EuC10 [Im-3, #204] by r2SCAN meta-GGA => solar absorptance at zero transmittance 56 %, T_lum (film thickness 10 nm) 36 %, absorptive part ε_2 of the interband dielectric function averaged from 800 to 2500 nm 11